crystal & space group & functional & result \\
\hline
Ti3CN2 & P-3m1 & PBEsol & cell volume V 56.95 Å³; number of formula units Z 1 \\
Pd$_2$CaSi$_2$ & I4/mmm & r2SCAN & volume of the conventional unit cell (10 atoms) 173.7 Å³ \\
Fe$_5$K$_{17}$O$_{16}$ & Cm & r2SCAN+U & volume of the unit cell (Z = 2) 1401 Å³ \\
LiAu$_2$Gd & Fm-3m & HSE06 & unit cell volume 332.5 Å³; number of atoms in the cell 16; volume per atom 20.78 Å³ \\
Te$_7$SCl$_2$ & P1 & r2SCAN+D4 & volume of the conventional unit cell 363.1 Å³; number of atoms in the cell 10; volume per atom 36.31 Å³ \\
SnCuYTe$_3$ & Pnma & r2SCAN+rVV10 & volume of the unit cell 678.0 Å³; number of formula units Z 4 \\
TlMnO$_4$H$_3$ & C2 & r2SCAN+rVV10 & volume of the conventional unit cell (Z = 4) 365.8 Å³ \\
GdCo4Sn6 & I-42m & r2SCAN & unit cell volume (Z = 2) 414.7 Å³; volume per atom 18.85 Å³ \\
IrRhSr & Imma & r2SCAN & conventional cell volume 227.8 Å³; number of atoms in the cell 12 \\
Al$_5$CuCo & Cm & LDA & unit-cell volume 191.7 Å³; number of formula units Z 2 \\
Ba5CuZn4 & P4/mmm & PBEsol & unit cell volume (Z = 1) 309.7 Å³; volume per atom 30.97 Å³ \\
Ga$_2$MnSc$_8$ & Immm & r2SCAN & unit-cell volume (Z = 2) 475.2 Å³ \\
SrS3 & P-421m & HSE06 & unit cell volume (Z = 2) 180.3 Å³ \\
MgB$_2$O$_4$ (magnesium metaborate) & I-4 & r2SCAN & cell volume V 115.5 Å³; number of atoms in the cell 14 \\
Ti$_2$N$_2$O & Cmc2$_1$ & PBEsol & unit cell volume 324.8 Å³; number of atoms in the cell 20 \\
C16H11BrO & P21/c & r2SCAN+rVV10 & conventional cell volume 1181 Å³; number of atoms in the cell 116 \\